formula & symmetry & theory & result \\
\hline
BiNaSe2 & No. 166 & LDA & unit cell volume (hexagonal axes, 12 atoms) 307.1 Å³ \\
alpha-quartz silicon dioxide & - & GGA-PBE & unit cell volume 120.9 Å³; number of formula units Z 3 \\